Calculated properties

Calculations on Rb3Ce(AsO4)2 [P-3m1, trigonal] with r2SCAN+U shifted to the HSE06 gap yield a refractive index perpendicular to the c axis at 589 nm of 1.67 and a n_c(589 nm) of 1.68.

With r2SCAN+rVV10 shifted to the HSE06 gap, we obtain for BaGa2SiSe6 [P1] a 589 nm refractive index along an indicatrix axis inclined at 25° to a of 2.63, a n (λ = 589 nm, E at 42° to b) of 2.64 and a n (λ = 589 nm, E at 49° to b) of 2.73.

Calculations on Ba2OF2 [Ibam, orthorhombic] with r2SCAN shifted to the HSE06 gap yield a refractive index n along [100] at λ = 589 nm of 1.69, a refractive index along the b axis at 589 nm of 1.67 and a n_c(589 nm) of 1.70.

With r2SCAN shifted to the HSE06 gap, we obtain for CsIrZnH6 [P312, trigonal] a refractive index perpendicular to the c axis at 589 nm of 2.08 and a n_c(589 nm) of 1.95.

With r2SCAN shifted to the HSE06 gap, we obtain for Cs2NpO4 [I4/mmm, tetragonal] a refractive index perpendicular to the c axis at 589 nm of 2.01 and a n_c(589 nm) of 1.98.

Calculations on wurtzite-stannite Cu2CdGeS4 [Pmn21] with r2SCAN shifted to the HSE06 gap yield a refractive index n along [100] at λ = 589 nm of 2.77, a refractive index along the b axis at 589 nm of 2.96 and a n_c(589 nm) of 2.98.

With r2SCAN+U shifted to the HSE06 gap, we obtain for CaMnO3 [I4/mcm, tetragonal] a refractive index perpendicular to the c axis at 589 nm of 3.01 and a n_c(589 nm) of 2.88.

Calculations on TiSn2Se6 [C2/m, monoclinic] with r2SCAN+rVV10 shifted to the HSE06 gap yield a refractive index along the b axis at 589 nm of 3.00, a refractive index at 589 nm at 12° to the c axis of 2.91 and a 589 nm refractive index along an indicatrix axis inclined at 26° to a of 3.36.

Calculations on Cs2Br5Cl12 [C2/m, monoclinic] with r2SCAN+rVV10 shifted to the HSE06 gap yield a refractive index at 589 nm at 4° to the c axis of 1.99, a refractive index along the b axis at 589 nm of 2.14 and an index of refraction at 589 nm approximately perpendicular to the bc-plane of 2.28.

With r2SCAN+U shifted to the HSE06 gap, we obtain for BaYCuCoO5 [P4/nmm, tetragonal] a refractive index perpendicular to the c axis at 589 nm of 2.56 and a n_c(589 nm) of 2.45.

With r2SCAN shifted to the HSE06 gap, we obtain for PrBi2O4Cl [P4/mmm, tetragonal] a refractive index perpendicular to the c axis at 589 nm of 2.36 and a n_c(589 nm) of 2.25.

With r2SCAN shifted to the HSE06 gap, we obtain for NaRuO3 [R-3, rhombohedral] a refractive index perpendicular to the c axis at 589 nm of 3.15 and a n_c(589 nm) of 2.35.

Calculations on K3U2ZrO9 [P3m1, trigonal] with r2SCAN+U shifted to the HSE06 gap yield a refractive index perpendicular to the c axis at 589 nm of 2.07 and a n_c(589 nm) of 2.08.

With r2SCAN+U+rVV10 shifted to the HSE06 gap, we obtain for TlCdCoCl5 [C2/c, monoclinic] a 589 nm refractive index along an indicatrix axis inclined at 24° to a of 1.88, a refractive index at 589 nm at 46° to the c axis of 1.90 and a refractive index along the b axis at 589 nm of 1.91.

Calculations on Cs2CuAs [Cmcm, orthorhombic] with r2SCAN+rVV10 shifted to the HSE06 gap yield a refractive index n along [100] at λ = 589 nm of 2.66, a refractive index along the b axis at 589 nm of 3.22 and a n_c(589 nm) of 3.39.

With r2SCAN+rVV10 shifted to the HSE06 gap, we obtain for Cs2Cu2PaS4 [C2/m, monoclinic] a refractive index along the b axis at 589 nm of 1.25, a refractive index n for 589 nm light polarised almost normal to the a–b plane of 2.13 and a 589 nm refractive index along an indicatrix axis inclined at 4° to a of 2.52.

Calculations on C3H9Br2N [P2_1/c, monoclinic] with r2SCAN+rVV10 shifted to the HSE06 gap yield a refractive index at 589 nm at 22° to the c axis of 1.66, a 589 nm refractive index along an indicatrix axis inclined at 38° to a of 1.69 and a refractive index along the b axis at 589 nm of 1.76.

Calculations on C15H6CuN7S [Pmn2_1, orthorhombic] with r2SCAN+rVV10 shifted to the HSE06 gap yield a refractive index n along [100] at λ = 589 nm of 2.44, a refractive index along the b axis at 589 nm of 2.07 and a n_c(589 nm) of 2.18.

Calculations on InZrTaO6 [P-31c] with r2SCAN shifted to the HSE06 gap yield a refractive index perpendicular to the c axis at 589 nm of 2.18 and a n_c(589 nm) of 2.03.

With r2SCAN shifted to the HSE06 gap, we obtain for K3OsN3 [Cmcm, orthorhombic] a refractive index n along [100] at λ = 589 nm of 2.08, a refractive index along the b axis at 589 nm of 2.05 and a n_c(589 nm) of 1.77.

Calculations on Ba2Y3Si2O8F5 [Pba2, orthorhombic] with r2SCAN shifted to the HSE06 gap yield a refractive index n along [100] at λ = 589 nm of 1.68, a refractive index along the b axis at 589 nm of 1.71 and a n_c(589 nm) of 1.68.

With r2SCAN+rVV10 shifted to the HSE06 gap, we obtain for C11H12Cl2 [P-1, triclinic] a n (λ = 589 nm, E at 59° to b) of 1.65, a 589 nm refractive index along an indicatrix axis inclined at 31° to a of 1.68 and a refractive index at 589 nm at 41° to the c axis of 1.71.

Calculations on LiBiPt2O4 [P4/nmm, tetragonal] with r2SCAN shifted to the HSE06 gap + spin-orbit coupling yield a refractive index perpendicular to the c axis at 589 nm of 4.05 and a n_c(589 nm) of 3.57.

With r2SCAN+U shifted to the HSE06 gap, we obtain for Ag2NiSnF8 [P2/m, monoclinic] a 589 nm refractive index along an indicatrix axis inclined at 33° to a of 1.56, a refractive index along the b axis at 589 nm of 1.60 and a refractive index at 589 nm at 35° to the c axis of 1.60.

With r2SCAN shifted to the HSE06 gap, we obtain for Y3Ga5SnO14 [P321, trigonal] a refractive index perpendicular to the c axis at 589 nm of 1.88 and a n_c(589 nm) of 1.92.

With r2SCAN+rVV10 shifted to the HSE06 gap, we obtain for C2H8FN4O4P [Cc, monoclinic] a refractive index along the b axis at 589 nm of 1.50, a refractive index at 589 nm at 20° to the c axis of 1.63 and a 589 nm refractive index along an indicatrix axis inclined at 11° to a of 1.67.

Calculations on Al5As3Se3 [Pmm2] with r2SCAN shifted to the HSE06 gap yield a refractive index n along [100] at λ = 589 nm of 2.73, a refractive index along the b axis at 589 nm of 2.75 and a n_c(589 nm) of 2.75.

Calculations on Cs3BiBr6 [P4_2/m, tetragonal] with r2SCAN shifted to the HSE06 gap + spin-orbit coupling yield a refractive index perpendicular to the c axis at 589 nm of 2.06 and a n_c(589 nm) of 2.05.

Calculations on Sr3BiP [P2_1/c, monoclinic] with r2SCAN+rVV10 shifted to the HSE06 gap yield a refractive index at 589 nm at 17° to the c axis of 3.26, a refractive index along the b axis at 589 nm of 3.16 and a 589 nm refractive index along an indicatrix axis inclined at 26° to a of 3.72.

Calculations on Cs3Pr2ErTe6 [C2/m, monoclinic] with r2SCAN+rVV10 shifted to the HSE06 gap yield a refractive index at 589 nm normal to the ab plane of 2.62, a refractive index along the b axis at 589 nm of 2.88 and a refractive index n along [100] at λ = 589 nm of 2.88.

With r2SCAN+rVV10 shifted to the HSE06 gap, we obtain for C6H14Cl4N2Pd [P-1, triclinic] a n (λ = 589 nm, E at 45° to b) of 1.77, a 589 nm refractive index along an indicatrix axis inclined at 26° to a of 1.78 and a refractive index at 589 nm at 50° to the c axis of 1.86.

With r2SCAN+rVV10 shifted to the HSE06 gap, we obtain for K3Bi2CrSe6 [C2/m, monoclinic] a refractive index at 589 nm normal to the ab plane of 2.85, a n (λ = 589 nm, E at 39° to b) of 3.39 and a 589 nm refractive index along an indicatrix axis inclined at 39° to a of 3.41.